First-principles data

r2SCAN + SOC predicts that KHf$_{2}$N$_{3}$ (Cmcm) has a valence spin splitting of 0.00 meV, a valence spin splitting coefficient α of 0.00 eV Å, a conduction spin splitting of 0.00 meV and a conduction spin splitting coefficient α of 0.00 eV Å.
HSE06+D3 predicts that In2Te (P-3m1) has a volume of 29 Å³ per atom.
r2SCAN with HSE06 band edges gives a Mg atom occupying an Y lattice site in YSnF$_{7}$ (P2$_{1}$/c) (defect formation energy minimized over growth conditions) (remark: further charges may be stable) a formation energy with Fermi level at valence band top (charge +1) of 1.38 eV, a formation energy with Fermi level at valence band top (charge 0) of 1.34 eV and a formation energy with Fermi level at valence band top (charge -1) of 4.74 eV.
r2SCAN + SOC predicts that NaCl-type strontium telluride has a undoped conductivity over relaxation time (900 K) of 8.4e-05 ×10¹⁸ per Ω m s.
HSE gives O migration by the interstitial mechanism in SiC (P63mc) (4H, charge 0) a migration barrier (within the (0 0 1) plane) of 3.15 eV.
r2SCAN+U+rVV10 predicts that Mn(SO$_{4}$)(OH)·2H$_{2}$O (P2$_{1}$/c) has an elastic constant (C46) of 7.5 GPa.
r2SCAN+rVV10 gives GaAl$_{2}$Te$_{3}$ (C2/m) a field gradient Vzz (Ga) of -10.0 ×10²¹ V/m², a field gradient's asymmetry (Ga) of 0.03, a quadrupole coupling size (Ga) of 41.5 MHz and a highest NQR line (Ga) of 20.7 MHz.
r²SCAN gives MgZrWO$_{6}$ (P4$_{2}$nm) an elastic constant (C11) of 240 GPa, an elastic constant (C12) of 156 GPa, an elastic constant (C13) of 117 GPa, an elastic constant (C33) of 382 GPa, an elastic constant (C44) of 84.4 GPa and an elastic constant (C66) of 170 GPa.
HSE predicts that Cs$_{2}$TiSe$_{3}$ (Cmcm) has a calculated band gap of 1.8 eV.
PET-OMat-S (machine-learned potential) predicts that MnFe$_{4}$Pt$_{15}$ (P4/mmm) has a formation energy of -0.2 eV per atom.
AM05 gives D03-ordered triiron aluminide a density of states within about 0.2 eV of the Fermi level of 0.881 states/eV per atom, a mean Fermi velocity of 2.441 10⁵ m/s, a spin polarisation near the Fermi level of -38.32 % and a largest spin moment on one atom of 2.352 μB. In the lab, it shows an ordered moment of 1.46 μB (for Fe, Fe II site, average).
r²SCAN gives TaCoRhGa (F-43m) a shear modulus of 80.7 GPa, a Young's modulus of 216 GPa, a Poisson ratio of 0.34, a density of 12.1 g/cm³, a hydrostatic bulk modulus of 220 GPa and a universal anisotropy index of 1.6.